{"compound": "FeMoO(PO4)", "space_group": "Pnma", "method": "r²SCAN+U", "net magnetization [μB per atom]": 0.12}
{"compound": "rock-salt CaO", "space_group": "Fm-3m", "system": "+1.6% uniaxial strain along [111], other dimensions held", "method": "GLLB-SC", "hole effective mass (harmonic mean over directions) [m_0]": 1.215}
{"compound": "MgNi2F6", "space_group": "P42/mnm", "method": "r²SCAN", "mean atomic volume [Å³ per atom]": 11.0}
{"compound": "B20 CoSi", "space_group": "P213", "system": "at 4.5 GPa", "method": "GFN1-xTB (tight binding)", "mean atomic volume [Å³ per atom]": 11.2}
{"compound": "RhAl", "space_group": "P63/mmc, No. 194", "method": "GGA-PBEsol", "crystal density [g/cm^3]": 7.828, "average nearest-neighbour interatomic distance [Å]": 2.559, "cell length a [Å]": 2.848, "unit-cell edge length c [Å]": 7.843, "mean Rh-site bond distance (CN = 12) [Å]": 2.704, "lab value": "RhAl (Pm-3m): density 8.1 g/cm³ (X-ray)"}
{"compound": "In2GaN3", "space_group": "I4/mmm, No. 139", "method": "GGA-PBEsol", "frequency of the lowest Γ-point optical mode (negative values denote imaginary frequencies) [1/cm]": -170.7}
{"compound": "Tl3AgO2F4", "space_group": "P21/m, No. 11", "method": "r²SCAN+rVV10", "net magnetization [μB per atom]": 0.00}
{"compound": "CaCo3B2", "space_group": "P6/mmm", "method": "r²SCAN", "shear modulus of elasticity [GPa]": 130, "elastic modulus (E) [GPa]": 320}
{"compound": "Mg2RhAu", "space_group": "Fm-3m, No. 225", "method": "r²SCAN", "crystal density [g/cm^3]": 9.15, "energy of cohesion [eV per atom]": 3.63, "D(EF) [per eV per atom]": 0.53}
{"compound": "hexagonal FeGe", "space_group": "P6/mmm", "method": "r²SCAN", "crystal density [g/cm^3]": 7.27, "energy of cohesion [eV per atom]": 4.26, "D(EF) [per eV per atom]": 0.642}
{"compound": "InGaTe2", "space_group": "P63mc, No. 186", "system": "ultrathin sheet, 3 layers", "method": "PBE+D3(BJ)", "cleavage energy [J/m^2]": 0.31}
{"compound": "Cs2PtI4Cl2", "space_group": "I4/mmm", "method": "r²SCAN with spin-orbit coupling", "spin splitting at the top of the valence band with the r2SCAN meta-GGA [meV]": 0.000, "r2SCAN Rashba coefficient αR at the valence band maximum [eV Å]": 0.00, "conduction-band-edge spin splitting calculated with r²SCAN [meV]": 0.000, "r²SCAN conduction-band-edge Rashba constant [eV Å]": 0.00, "ΔE_valley (VBM, r2SCAN) [meV]": 0.000}
{"compound": "NaNCO", "space_group": "R3m, No. 160", "method": "GW (G₀W₀@PBE)", "computed min. direct gap [eV]": 7.903}
{"compound": "Ba2TaO3(BO3)", "space_group": "P21, No. 4", "method": "r²SCAN", "crystal density [g/cm^3]": 6.26, "energy relative to competing phases [meV/atom]": 13, "energy of cohesion [eV per atom]": 6.68}
{"compound": "alpha-quartz SiO2", "system": "-1% biaxial strain in the (0001) plane", "method": "mBJ", "CBM effective mass [m_0]": 0.57, "lab value": "SiO2 (amorphous): electron mass 0.5 m_e (film, tunnelling effective mass, thermally grown thin oxide, Fowler-Nordheim tunnelling)"}
{"compound": "BaOs2B2", "space_group": "I4/mmm, No. 139", "method": "r²SCAN+rVV10", "hyperbolic bandwidth [eV]": 0.75, "C* (CIE L*C*h)": 2, "lightness L*": 65, "redness (a*)": -1, "color coordinate b*": 2, "lowest principal plasma energy [eV]": 0.96}
{"compound": "InGaS3", "space_group": "R32, No. 155", "method": "GGA-PBE", "bulk modulus B [GPa]": 79}
{"compound": "AlBN2", "space_group": "Pm, No. 6", "method": "rev-vdW-DF2", "Debye temperature derived from elastic moduli [K]": 814.3}
{"compound": "Ca2HgAs2", "space_group": "I4/mmm, No. 139", "method": "HSE06 under pressure (with r²SCAN's cells and pressures)", "dE_g/d(ln V) (HSE06) [eV]": 4.13, "HSE06 minimum direct gap deformation potential dE_g^dir/d ln V [eV]": -0.55}
{"compound": "Ni3Zn2Si", "space_group": "P-3m1, No. 164", "method": "r²SCAN", "shear modulus of elasticity [GPa]": 50, "elastic modulus (E) [GPa]": 137}
{"compound": "Th2Zn17", "space_group": "R-3m, No. 166", "method": "r²SCAN", "heat of formation [eV per atom]": -0.26}
{"compound": "Si3O4Br2Cl2", "space_group": "I-4, No. 82", "method": "r²SCAN", "crystal density [g/cm^3]": 2.10, "energy relative to competing phases [meV/atom]": 14, "energy of cohesion [eV per atom]": 4.95}
{"compound": "AuGaS2", "space_group": "R3m, No. 160", "system": "ultrathin sheet, 4 layers", "method": "PBE+D3(BJ)", "cleavage energy [J/m^2]": 0.49}
{"compound": "L12 PdCu3", "space_group": "Pm-3m, No. 221", "method": "GGA-PBE", "density of states N(E) averaged over approximately EF ± 0.2 eV [states/eV per atom]": 0.362}